crystal	space group	system	theory	remark	result	experimental value
VAl	P21/m, monoclinic	-	r²SCAN	-	plasma frequency 0.35 eV; Fermi velocity vF (rms) 1.40 ×10⁵ m/s; bulk resistivity × electron mean free path 661 ×10⁻¹⁶ Ω m²; minimum plasma energy ħω_p 0.28 eV; ωp,max 0.44 eV; ρ × λ (best axis) 426 ×10⁻¹⁶ Ω m²	-
SiO2 (silica)	I-4, tetragonal	-	r2SCAN shifted to the HSE06 gap	-	index of refraction at 589 nm for light polarized perpendicular to the c-axis 1.43; nc(589 nm) 1.44	SiO2 (quartz, P3121): refractive index = 1.46 (single crystal, at 4300 nm, in the basal plane); SiO2 (α-quartz, P3121): refractive index = 1.544 (along c, electronic long-wavelength limit, extrapolated from dispersion)
anorthite (CAS2)	P-1, triclinic	hole carriers	HSE06 + SOC	The holes are so heavy that they may hop rather than move in bands, which the calculation assumes	peak thermoelectric power factor per relaxation time at 600 K 6.2 ×10¹⁰ W/(m K² s); peak thermoelectric power factor per relaxation time at 900 K 6.3 ×10¹⁰ W/(m K² s)	-
Hg3BeTe4	P-43m, cubic	-	r2SCAN+rVV10	-	me* (DOS) 0.052 mₑ; effective conduction band density of states (300 K) 2.9e+17 per cm³; energy separation between the two lowest conduction bands 1.02 eV; effective mass (holes) 0.68 mₑ; hole DOS effective mass 2.7 mₑ; effective valence band density of states (300 K) 1.1e+20 per cm³	-